Simulation summary

r2SCAN gives Au$_{3}$PdSr$_{3}$ [C2/m] a conventional cell volume of 770.3 Å³ and a number of formula units Z of 4.